Computed values

HSE gives Hf3K2OF12 (R-3m, no. 166) a calculated E_gap of 8.51 eV.
r²SCAN gives Y13Gd3O24 (C2, no. 5) an upper limit of the energy barrier to polarisation reversal of 167 meV per atom, a potential-well depth of the polar phase (upper limit) of 167 meV per atom, an intrinsic coercive field E_c (upper bound) of 60.5 MV/cm and an energy difference ΔE (non-polar reference minus polar structure) of 167 meV per atom.